1. AsTeO5 in C2/c: r2SCAN (remark: has imaginary modes; without LO-TO splitting) highest phonon wavenumber at q = 0 (without LO–TO splitting) 824 cm-1